Within r2SCAN, BaAg2S2 (I4/mmm, no. 139) is found to have an electron density-of-states effective mass of 0.24 m0, a NC (300 K) of 2.9e+18 cm⁻³, a CB1–CB2 separation of 0.38 eV, an effective mass (holes) of 1.2 m0, a hole density-of-states effective mass of 3.1 m0 and a valence band effective density of states Nv at 300 K of 1.4e+20 cm⁻³.

Cs3AgF5 (P4/mbm) was studied in r2SCAN, where its electron density-of-states effective mass equals 29 m0, its NC (300 K) equals 3.8e+21 cm⁻³, its energy separation to the next conduction band of the same spin equals 0.00 eV, its E_CBM(opposite spin) − E_CBM equals 2.90 eV, its hole density-of-states effective mass equals 22 m0 and its valence band effective density of states Nv at 300 K equals 2.6e+21 cm⁻³.

Within r2SCAN, half-Heusler YNiSb is found to have an electron density-of-states effective mass of 2.8 m0, a NC (300 K) of 1.2e+20 cm⁻³, a CB1–CB2 separation of 2.25 eV, an effective mass (holes) of 0.32 m0, a hole density-of-states effective mass of 0.98 m0 and a valence band effective density of states Nv at 300 K of 2.4e+19 cm⁻³.

Rb3NpPu3S8 (R-3m, no. 166) was studied in r²SCAN+rVV10, where its electron density-of-states effective mass equals 6.2 m0, its NC (300 K) equals 3.9e+20 cm⁻³, its energy separation to the next conduction band of the same spin equals 0.03 eV, its E_CBM(opposite spin) − E_CBM equals 0.90 eV, its effective mass (holes) equals 2.9 m0 and its hole density-of-states effective mass equals 2.0 m0.

Li2HgGeF8 (C2/m, no. 12) was studied in r2SCAN, where its electron density-of-states effective mass equals 0.73 m0, its NC (300 K) equals 1.6e+19 cm⁻³, its CB1–CB2 separation equals 3.26 eV, its effective mass (holes) equals 2.0 m0, its hole density-of-states effective mass equals 5.8 m0 and its valence band effective density of states Nv at 300 K equals 3.5e+20 cm⁻³.

AuScSnS3 (Pnma, no. 62) was studied in r2SCAN, where its electron density-of-states effective mass equals 1.3 m0, its NC (300 K) equals 3.6e+19 cm⁻³, its CB1–CB2 separation equals 0.00 eV, its effective mass (holes) equals 0.60 m0, its hole density-of-states effective mass equals 1.1 m0 and its valence band effective density of states Nv at 300 K equals 3.1e+19 cm⁻³.

Within r²SCAN+rVV10, Na3LiBr4 (Cmmm, no. 65) is found to have an electron density-of-states effective mass of 0.33 m0, a NC (300 K) of 4.9e+18 cm⁻³, a CB1–CB2 separation of 1.38 eV, an effective mass (holes) of 2.2 m0, a hole density-of-states effective mass of 5.7 m0 and a valence band effective density of states Nv at 300 K of 3.4e+20 cm⁻³.

Within r²SCAN+U, BaFeCr2O8 (C2/m, no. 12) is found to have an electron density-of-states effective mass of 1.1 m0, a NC (300 K) of 3.1e+19 cm⁻³, an energy separation to the next conduction band of the same spin of 0.21 eV, an E_CBM(opposite spin) − E_CBM of 0.32 eV, an effective mass (holes) of 4.3 m0 and a hole density-of-states effective mass of 5.7 m0.

CuBC4N4 (P-43m) was studied in r2SCAN, where its electron density-of-states effective mass equals 12 m0, its NC (300 K) equals 1.1e+21 cm⁻³, its CB1–CB2 separation equals 0.00 eV, its effective mass (holes) equals 6.5 m0, its hole density-of-states effective mass equals 20 m0 and its valence band effective density of states Nv at 300 K equals 2.2e+21 cm⁻³.

Within r2SCAN, LiAc4RhO8 (Cmmm, no. 65) is found to have an electron density-of-states effective mass of 19 m0, a NC (300 K) of 2.1e+21 cm⁻³, an energy separation to the next conduction band of the same spin of 0.19 eV, an effective mass (holes) of 22 m0, a hole density-of-states effective mass of 13 m0 and a valence band effective density of states Nv at 300 K of 1.2e+21 cm⁻³.

Ca4SiN4 (P-1, no. 2) was studied in r2SCAN, where its electron density-of-states effective mass equals 0.49 m0, its NC (300 K) equals 8.6e+18 cm⁻³, its CB1–CB2 separation equals 0.54 eV, its effective mass (holes) equals 1.9 m0, its hole density-of-states effective mass equals 4.1 m0 and its valence band effective density of states Nv at 300 K equals 2.1e+20 cm⁻³.

RbCuNpSe3 (Cmcm, no. 63) was studied in r²SCAN+rVV10, where its electron density-of-states effective mass equals 5.4 m0, its NC (300 K) equals 3.2e+20 cm⁻³, its energy separation to the next conduction band of the same spin equals 0.01 eV, its effective mass (holes) equals 2.9 m0, its hole density-of-states effective mass equals 4.5 m0 and its valence band effective density of states Nv at 300 K equals 2.4e+20 cm⁻³.